Simulation summary

Q: What does HSEsol give for Zn2GaPN4(100) surface (I-4) (4.5 Å film)?
A: The surface electron affinity (EA) is 4.4 eV.

Q: What does r2SCAN give for Sr2SiO4(111) surface (Fddd) (outermost layer Sr, subsurface O, from the bulk band edges)?
A: The surface electron affinity (EA) is -1.3 eV.

Task: estimate the HSE06 result for Cu6Zn3Sn3Se4S8(20-1) surface (Cm) (outermost layer Cu6Se4S2, subsurface Zn3Sn3S6, from the bulk band edges).
Answer: surface electron affinity (EA) 5.2 eV

Task: estimate the r2SCAN result for fluorite-type HgF2(110) surface (9.8 Å film).
Answer: surface electron affinity (EA) 6.0 eV

Task: estimate the HSE06 result for RbH2PO2(100) surface (Pnma) (outermost layer H, subsurface RbPO2, from the bulk band edges).
Answer: surface electron affinity (EA) 0.1 eV

Q: What does HSE06 give for δ-SrSiO3(011) surface (outermost layer O, subsurface Sr, from the bulk band edges)?
A: The surface electron affinity (EA) is 1.1 eV.

Task: estimate the r2SCAN result for weberite-type Ag2ZnAlF7(001) surface (outermost layer F, subsurface 2 F, from the bulk band edges).
Answer: surface electron affinity (EA) 4.8 eV

Q: What does r2SCAN+rVV10 give for MgCd7Te8(210) surface (F-43m) (outermost layer a half layer of Te, subsurface 4 Cd, from the bulk band edges)?
A: The surface electron affinity (EA) is 4.6 eV.

Q: What does HSE06 give for Cs2HfCl4Br2(100) surface (C2/m) (6.4 Å film)?
A: The surface electron affinity (EA) is 1.8 eV.

Task: estimate the HSE06 result for Rb2TiBr4I2(010) surface (C2/m) (15.0 Å film).
Answer: surface electron affinity (EA) 4.4 eV

Task: estimate the r2SCAN+D3(BJ)-ATM+SOC result for YAuSi(11-20) surface (P6_3mc) (4.3 Å film).
Answer: surface electron affinity (EA) 4.0 eV

Task: estimate the r2SCAN+D3(BJ) result for NaSO4(001) surface (P-1) (17.3 Å film).
Answer: surface electron affinity (EA) 3.2 eV

Q: What does rVV10 give for a sheet of Ag2WSe4 (I-42m) (1 layer)?
A: The surface electron affinity (EA) is 4.1 eV.

Q: What does HISS give for gamma-MnO2(001) surface (C2/m) (15.0 Å film) (remark: not the ground state)?
A: The surface electron affinity (EA) is 6.9 eV.
As measured, MnO2 (β, P42/mnm) has a surface electron affinity of 5.29 eV (pyrolytic, n-type, high vacuum after heat treatment).

Task: estimate the r2SCAN result for Cu3Sn(PO4)4(100) surface (Pm) (outermost layer 3 O, subsurface Cu, from the bulk band edges).
Answer: surface electron affinity (EA) 7.7 eV

Q: What does rVV10 give for a 2D slab of AlCl3 (R-3) (4 layers)?
A: The surface electron affinity (EA) is 2.8 eV.

Q: What does PBEsol give for a neutral Te vacancy (site 2 of 2) in a sheet of SiTe2 (24-atom cell) (remark: doubtful: it relaxed to a cell whose proportions differ from the given one's by over 8%)?
A: The electron affinity (EA) is 3.8 eV.

Q: What does HSE06 give for rhombohedral K2Sn2O3(01-12) surface (R-3m) (outermost layer K2O, subsurface Sn2O2, from the bulk band edges)?
A: The surface electron affinity (EA) is 0.5 eV.

Task: estimate the HSE12+SOC result for Li2NbO3(010) surface (C2/m) (8.8 Å film).
Answer: surface electron affinity (EA) 2.2 eV

Task: estimate the r2SCAN+U result for Ba5Co5O14(100) surface (C2) (outermost layer Ba2CoO2, subsurface O, from the bulk band edges).
Answer: surface electron affinity (EA) 3.2 eV

Task: estimate the HSE06 result for CaZnO2(001) surface (Pnma) (outermost layer O, subsurface Zn, from the bulk band edges).
Answer: surface electron affinity (EA) 4.1 eV

Q: What does HSE06 give for Li2CoGeS4(011) surface (Pc) (outermost layer a half layer of Li, subsurface S, from the bulk band edges)?
A: The surface electron affinity (EA) is 3.6 eV.

Q: What does r2SCAN+rVV10 give for Y(NO3)3(100) surface (P2_1/c) (outermost layer O, subsurface O and N, from the bulk band edges)?
A: The surface electron affinity (EA) is 4.7 eV.

Task: estimate the r2SCAN result for ilmenite-type ZnSnO3(10-14) surface (R-3) (outermost layer O, subsurface 2 O, from the bulk band edges).
Answer: surface electron affinity (EA) 5.6 eV